Crystal & Symmetry & Functional & Result \\
\hline
Ti7C6 & R-3m & r2SCAN meta-GGA & cell volume (hexagonal axes) 425.1 Å³; number of atoms in the cell 39 \\
AlIn$_{4}$Ga$_{3}$N$_{8}$ & P$\bar{4}$, #81 & MACE-MPA-0 (machine-learned potential) & unit cell volume (16 atoms) 216.6 Å³; volume per atom 13.54 Å³ \\
Y$_{3}$Ir$_{2}$Si$_{3}$ & Cmcm, #63 & r2SCAN meta-GGA & conventional cell volume (32 atoms) 608.3 Å³; volume per atom 19.01 Å³ \\
HgZn$_{3}$S$_{4}$ & R3m, #160 & DFT (PBEsol) & unit cell volume (hexagonal axes) 496.0 Å³; number of formula units Z 3 \\